Compound	Symmetry	Method	Remark	Magnetic moment [μB per formula unit]
Fe2Ge	P63/mmc	PBE	another spin order may be lower	3.60
NiO24Sn8Sr7	Pm, #6	r2SCANh	the magnetic order is undecided	2.0